{"compound": "BaGa2Sn4", "space_group": "Cmmm", "method": "r2SCAN", "electrons per atom (filled shells, Sn 5s)": 1.5, "band centre from the Fermi level (filled shells, Sn 5s) [eV]": -6.85, "electrons per atom (filled shells, Sn 5p)": 2.6, "band centre from the Fermi level (filled shells, Sn 5p) [eV]": -2.95}
{"compound": "K2LiInAs2", "space_group": "No. 64", "method": "r²SCAN+rVV10", "mean Bader charge (K) [e]": 0.75, "mean Bader charge (Li) [e]": 0.87, "mean Bader charge (In) [e]": 0.60, "mean Bader charge (As) [e]": -1.48}
{"compound": "Pt5TlSi", "space_group": "No. 123", "method": "r2SCAN", "interband ε2 (3 eV)": 13, "interband ε2 (5 eV)": 7.7}
{"compound": "Mg6TiO8", "space_group": "No. 225", "system": "mobile holes (h⁺)", "method": "r²SCAN + spin-orbit coupling", "highest power factor over relaxation time (300 K) [×10¹⁰ W/(m K² s)]": 34, "highest power factor over relaxation time (600 K) [×10¹⁰ W/(m K² s)]": 51, "highest power factor over relaxation time (900 K) [×10¹⁰ W/(m K² s)]": 56}